With SOGGA, we obtain for RhCu<sub>3</sub>Al<sub>4</sub> (P4/mmm) a unit cell volume (Z = 1) of 103.3 Å³ and a volume per atom of 12.91 Å³.

Calculations on VMnB2 (C2/c) with r2SCAN meta-GGA yield a volume of the unit cell (Z = 8) of 278.4 Å³.